| Crystal | Space group | Functional | Result |
|---|---|---|---|
| cubic TaZn<sub>3</sub> | Pm-3m | r²SCAN | cell volume V 58.72 Å³; number of atoms in the cell 4; volume per atom 14.68 Å³ |
| hexagonal NiSi | P6<sub>3</sub>/mmc | MACE-MPA-0 (machine-learned potential) | volume of the conventional unit cell (Z = 2) 50.92 Å³ |
| orthorhombic CaNb<sub>2</sub>Pt<sub>2</sub> | Fmmm | r²SCAN | cell volume 418.0 Å³; number of atoms in the cell 20; volume per atom 20.90 Å³ |
| orthorhombic CrNi<sub>2</sub>Ir | Pnma | r²SCAN | unit cell volume (Z = 4) 191.4 Å³; volume per atom 11.96 Å³ |
| monoclinic Be<sub>3</sub>ZnSe<sub>3</sub>Te | Pm | r²SCAN+SOC | volume of the unit cell (8 atoms) 159.5 Å³ |
| monoclinic LaBiF<sub>6</sub> | Pm | HSE | volume of the unit cell 114.0 Å³; number of formula units Z 1; volume per atom 14.25 Å³ |
| monoclinic Sr<sub>2</sub>Zn<sub>2</sub>In<sub>2</sub>Al<sub>3</sub>Ga | C2 | r²SCAN+rVV10 | conventional cell volume 444.5 Å³; number of formula units Z 2; volume per atom 22.23 Å³ |
| TlSbTe2 | R-3m | r²SCAN+rVV10 | volume of the unit cell (hexagonal axes, 12 atoms) 399.5 Å³ |
| rutile GeO<sub>2</sub> | - | GGA-PBEsol | cell volume 56.56 Å³; number of formula units Z 2 |
| orthorhombic perovskite AgNbO<sub>3</sub> | Pbcm | revTPSS | unit cell volume 488.4 Å³; number of atoms in the cell 40 |
| LuGdTe2 | R-3m | GGA-PBEsol | unit cell volume (hexagonal axes, Z = 3) 332.1 Å³ |
| YAuAl3 | I4mm | GGA-PBE | unit cell volume 197.1 Å³; number of formula units Z 2 |